Calculated properties

## B2 RhSc (111) surface
r2SCAN meta-GGA results
work function φ: 3.64 eV

## Ga2VZr6 (10-10) surface (P-62m), 6.5-Å-thick slab
HSE06 hybrid DFT results
work function φ: 3.56 eV